Computed values

Compound & Symmetry & Case & Theory & Remark & Result \\
\hline
TaCuGe2 & P4/mmm & - & PET-OMAD-S (machine-learned potential) & - & G_VRH 33.76 GPa; Young's modulus (Voigt–Reuss–Hill average) 93.96 GPa; elastic stiffness coefficient c11 159.0 GPa; elastic stiffness coefficient c12 148.0 GPa; elastic stiffness coefficient c13 116.0 GPa; elastic stiffness coefficient c33 227.2 GPa \\
CdSnCl6 & P312 & - & PBEsol & - & G_VRH 14.24 GPa; Young's modulus (Voigt–Reuss–Hill average) 37.36 GPa; elastic stiffness coefficient c11 49.81 GPa; elastic stiffness coefficient c12 22.26 GPa; elastic stiffness coefficient c13 23.95 GPa \\
In2Ga2BAs5 & I-4m2 & - & PBEsol & - & G_VRH 35.53 GPa; Young's modulus (Voigt–Reuss–Hill average) 91.12 GPa; elastic stiffness coefficient c11 115.5 GPa; elastic stiffness coefficient c12 37.48 GPa; elastic stiffness coefficient c13 51.95 GPa; elastic stiffness coefficient c33 114.9 GPa \\
Pb2NbN3 & C2/c & - & PET-MAD-S 1.6 (machine-learned potential) & - & G_VRH 26.19 GPa; Young's modulus (Voigt–Reuss–Hill average) 66.98 GPa; isotropic Poisson ratio (VRH) 0.279; isotropic aggregate V_P 3.210 km/s; transverse elastic wave velocity in the polycrystal 1.778 km/s; Debye temperature (elastic) 223.6 K \\
BaTaP2 & R-3m & - & PET-OMat-S (machine-learned potential) & - & G_VRH 50.86 GPa; Young's modulus (Voigt–Reuss–Hill average) 126.9 GPa; elastic stiffness coefficient c11 140.9 GPa; elastic stiffness coefficient c12 35.99 GPa; elastic stiffness coefficient c13 63.28 GPa; elastic stiffness coefficient c33 153.6 GPa \\
ordered Mg1.5Hg0.5Ag & P4/mmm & - & SevenNet-0 (machine-learned potential) & - & G_VRH 11.24 GPa; Young's modulus (Voigt–Reuss–Hill average) 31.51 GPa; elastic stiffness coefficient c11 60.25 GPa; elastic stiffness coefficient c12 53.35 GPa; elastic stiffness coefficient c13 49.19 GPa; elastic stiffness coefficient c33 59.88 GPa \\
VAs & I41md & - & PBEsol & - & G_VRH 96.37 GPa; Young's modulus (Voigt–Reuss–Hill average) 242.2 GPa; elastic stiffness coefficient c11 270.2 GPa; elastic stiffness coefficient c12 153.7 GPa; elastic stiffness coefficient c13 108.6 GPa; elastic stiffness coefficient c33 226.8 GPa \\
LaY3PSbBi2 & Pm & - & PET-MAD-S 1.6 (machine-learned potential) & - & G_VRH 32.51 GPa; Young's modulus (Voigt–Reuss–Hill average) 81.44 GPa; maximum phonon frequency at Γ (simulation cell) 219.0 cm⁻¹; formation energy referenced to the P2/m phases of La4PSbBi2 and Y4PSbBi2 0.897 meV/atom; isotropic Poisson ratio (VRH) 0.253; isotropic aggregate V_P 3.820 km/s \\
Mn4NiC2As & P-6m2 & - & HSE06 & doubtful & G_VRH 49.74 GPa; Young's modulus (Voigt–Reuss–Hill average) 130.3 GPa; elastic stiffness coefficient c11 206.6 GPa; elastic stiffness coefficient c12 79.72 GPa; elastic stiffness coefficient c13 71.69 GPa; elastic stiffness coefficient c33 171.0 GPa \\
BaZnAg2Ga & I4mm & - & PET-OMAD-S (machine-learned potential) & - & G_VRH 16.41 GPa; Young's modulus (Voigt–Reuss–Hill average) 44.76 GPa; elastic stiffness coefficient c11 93.63 GPa; elastic stiffness coefficient c12 24.19 GPa; elastic stiffness coefficient c13 46.98 GPa; elastic stiffness coefficient c33 70.50 GPa \\
Pt2Ag5Au5 & Pmma & 2/2 SL & EAM (force field) & - & G_VRH 34.06 GPa; Young's modulus (Voigt–Reuss–Hill average) 94.39 GPa; isotropic Poisson ratio (VRH) 0.386; isotropic aggregate V_P 3.373 km/s; transverse elastic wave velocity in the polycrystal 1.456 km/s; Debye temperature (elastic) 192.4 K \\
ordered Cs0.5Na2.5As & Immm & - & MACE-MPA-0 (machine-learned potential) & - & G_VRH 5.82 GPa; Young's modulus (Voigt–Reuss–Hill average) 15.52 GPa; isotropic Poisson ratio (VRH) 0.333; isotropic aggregate V_P 3.080 km/s; transverse elastic wave velocity in the polycrystal 1.540 km/s; Debye temperature (elastic) 159.3 K \\
Rb2NaAuH6 & I4/mmm & - & PET-MAD-S 1.6 (machine-learned potential) & - & G_VRH 12.79 GPa; Young's modulus (Voigt–Reuss–Hill average) 29.67 GPa; elastic stiffness coefficient c11 34.86 GPa; elastic stiffness coefficient c12 7.51 GPa; elastic stiffness coefficient c13 5.31 GPa; elastic stiffness coefficient c33 26.49 GPa \\
VNi6Sn & P4/mmm & - & PET-OMat-S (machine-learned potential) & - & G_VRH 79.96 GPa; Young's modulus (Voigt–Reuss–Hill average) 208.9 GPa; elastic stiffness coefficient c11 260.9 GPa; elastic stiffness coefficient c12 140.1 GPa; elastic stiffness coefficient c13 142.3 GPa; elastic stiffness coefficient c33 249.1 GPa \\
FeRh4ZnSn2 & P4/mmm & - & MACE-MPA-0 (machine-learned potential) & not the ground state & G_VRH 37.22 GPa; Young's modulus (Voigt–Reuss–Hill average) 104.1 GPa; elastic stiffness coefficient c11 240.1 GPa; elastic stiffness coefficient c12 102.0 GPa; elastic stiffness coefficient c13 168.1 GPa; elastic stiffness coefficient c33 176.6 GPa \\
C24H14N2O2Se2 & P21/c & - & rVV10 & - & G_VRH 4.40 GPa; Young's modulus (Voigt–Reuss–Hill average) 12.01 GPa; isotropic Poisson ratio (VRH) 0.366 \\